B2Fe3Sc (P6/mmm, No. 191)
functional: r²SCAN
volume of the conventional unit cell (Z = 1): 64.14 Å³

Br3Pu (P63/m, No. 176)
functional: GGA-PBEsol
volume of the conventional unit cell (8 atoms): 224.7 Å³
volume per atom: 28.09 Å³

MgAl2GeN4 (Cmmm)
functional: HSEsol
volume of the conventional unit cell: 137.8 Å³
number of formula units Z: 2
volume per atom: 8.610 Å³

Cl4InMoO (C2, No. 5)
functional: DFT-LDA
remark: doubtful
volume of the conventional unit cell (Z = 2): 285.6 Å³
volume per atom: 20.40 Å³

TiRuRhAl (Imm2)
functional: PET-OMat-S (machine-learned potential)
volume of the conventional unit cell: 112.7 Å³
number of atoms in the cell: 8

CoNi2P2S2Zn2 (Pmm2, No. 25)
functional: r2SCAN+rVV10
volume of the conventional unit cell: 145.3 Å³
number of formula units Z: 1
volume per atom: 16.15 Å³

CuO4Sm2 (Cmce, No. 64)
functional: r2SCAN+U
volume of the conventional unit cell (28 atoms): 369.3 Å³

MoN2 (Fd-3m, No. 227)
functional: GGA-PBEsol
volume of the conventional unit cell: 608.6 Å³
number of atoms in the cell: 24

Fe2LuSi2 (I4/mmm, No. 139)
functional: r²SCAN
volume of the conventional unit cell: 150.0 Å³
number of atoms in the cell: 10

Br4Cs3In (I4/mmm, No. 139)
functional: PET-OMAD-S (machine-learned potential)
volume of the conventional unit cell (16 atoms): 693.2 Å³

CrO5S (P-1, No. 2)
functional: r2SCAN+U
volume of the conventional unit cell: 161.1 Å³
number of formula units Z: 2

MgTaZn6 (Fm-3m, No. 225)
functional: r²SCAN
volume of the conventional unit cell: 483.8 Å³
number of atoms in the cell: 32